Simulation summary

Na₂S₄O₆·2H₂O (C2)
functional: r²SCAN
elastic stiffness C44: 9.0 GPa
elastic stiffness C55: 13.6 GPa
elastic stiffness C66: 7.7 GPa
elastic stiffness C15: -11.9 GPa
elastic stiffness C25: -1.1 GPa
elastic stiffness C35: -7.5 GPa

AgRu(SO₄)₂ (C2/m)
functional: r²SCAN
elastic stiffness C11: 94.9 GPa
elastic stiffness C12: 40.4 GPa
elastic stiffness C13: 27.9 GPa
elastic stiffness C22: 179 GPa
elastic stiffness C23: 56.0 GPa
elastic stiffness C33: 76.3 GPa

ScIr3Si7 (R-3c)
functional: r²SCAN
elastic stiffness C11: 363 GPa
elastic stiffness C12: 106 GPa
elastic stiffness C13: 119 GPa
elastic stiffness C33: 342 GPa
elastic stiffness C44: 135 GPa
elastic stiffness C14: -7.3 GPa

Cd₆SnO₈ (Fm3̄m)
functional: r²SCAN
elastic stiffness C11: 194 GPa
elastic stiffness C12: 101 GPa
elastic stiffness C44: 53.2 GPa

TbNi₃Ga₂ (P6/mmm)
functional: r²SCAN
elastic stiffness C11: 216 GPa
elastic stiffness C12: 88.9 GPa
elastic stiffness C13: 98.7 GPa
elastic stiffness C33: 260 GPa
elastic stiffness C44: 63.1 GPa

Zn₂GaSbO₆ (R3)
functional: r²SCAN
elastic stiffness C11: 358 GPa
elastic stiffness C12: 168 GPa
elastic stiffness C13: 127 GPa
elastic stiffness C33: 297 GPa
elastic stiffness C44: 76.5 GPa
elastic stiffness C14: 8.7 GPa

Au₆ZnAl (I4/mmm)
functional: r²SCAN
elastic stiffness C11: 178 GPa
elastic stiffness C12: 115 GPa
elastic stiffness C13: 144 GPa
elastic stiffness C33: 147 GPa
elastic stiffness C44: 43.6 GPa
elastic stiffness C66: 10.8 GPa

ZnPtF₆ (P3̄1c)
functional: r²SCAN
elastic stiffness C11: 72.6 GPa
elastic stiffness C12: 30.4 GPa
elastic stiffness C13: 43.5 GPa
elastic stiffness C33: 102 GPa
elastic stiffness C44: 42.3 GPa
elastic stiffness C15: -0.1 GPa